First-principles data

crystal	theory	cell volume V (8 atoms) [Å³]
B1 KI	LAK	351.1